Computed values

Formula; Space group; Method; Result
Mg2MnRh3; Cmmm; r²SCAN; "relative change in magnetic moment per unit volumetric strain, (dM/M)/(dV/V) 0.61; incompressibility K 141 GPa"
In3GaP3Sb; Cm; GGA-PBEsol; formation enthalpy -0.14 eV atom⁻¹